MgIrPtAl (F-43m, #216) by GGA-PBEsol -> cell volume per atom 14.2 A^3/atom
KNaSn2O3 (Cm, #8) by GGA-PBEsol -> cell volume per atom 19.9 A^3/atom
In3Te4I (Cm, #8) by r2SCAN+rVV10 -> cell volume per atom 37.1 A^3/atom
PdPtAg2Cd4 (P4/mmm, #123) by r2SCAN+rVV10 -> cell volume per atom 17.5 A^3/atom